Simulation summary

AuIrMnPt [#47] / DFT-HSE06 (remark: not the ground state) / net magnetic moment 5.42 μB/formula unit
CrCuS4Zr [#91] / DFT-r2SCAN / net magnetic moment 0.00 μB/formula unit